First-principles data

Calculations on LaLi3As2 in P-3m1, #164 (T/K = 300) with r²SCAN yield a cubic forces at classical thermal displacements percent of harmonic of 18, a four phonon percent of heat carrying phonons scattering of 16 and a tunnelling percent of conductivity of 5. Calculations on PbSr4I4 in C2/m, #12 (T/K = 300) with r2SCAN+rVV10 yield a cubic forces at classical thermal displacements percent of harmonic of 25, a four phonon percent of heat carrying phonons scattering of 11 and a tunnelling percent of conductivity of 9. Calculations on CuY3SiS7 in P6_3, #173 (T/K = 300) with r²SCAN yield a cubic forces at classical thermal displacements percent of harmonic of 16, a four phonon percent of heat carrying phonons scattering of 6 and a tunnelling percent of conductivity of 10. With r2SCAN+rVV10, we obtain for Cd2TeSe in R3m (at 300 K) a cubic forces at classical thermal displacements percent of harmonic of 24, a four phonon percent of heat carrying phonons scattering of 35 and a tunnelling percent of conductivity of 2. With r2SCAN+U, we obtain for manganese metagermanate (MnGeO3) in C2/c, #15 (T/K = 300) a cubic forces at classical thermal displacements percent of harmonic of 16, a four phonon percent of heat carrying phonons scattering of 6 and a tunnelling percent of conductivity of 9. With r2SCAN+rVV10, we obtain for 1T-zirconium disulphide in P-3m1, #164 (T/K = 300) a cubic forces at classical thermal displacements percent of harmonic of 17, a four phonon percent of heat carrying phonons scattering of 7 and a tunnelling percent of conductivity of 1. Calculations on NbAu2 in P6/mmm (at 300 K) with r²SCAN (remark: These force constants put the top of the spectrum at 198 cm⁻¹, where frozen waves give 189, so the fit is doubtful) yield a cubic forces at classical thermal displacements percent of harmonic of 17, a four phonon percent of heat carrying phonons scattering of 13 and a tunnelling percent of conductivity of 1. Calculations on TaAlMg2N4 in Pmn2_1, #31 (T/K = 600) with r²SCAN yield a cubic forces at classical thermal displacements percent of harmonic of 20, a four phonon percent of heat carrying phonons scattering of 5 and a tunnelling percent of conductivity of 2.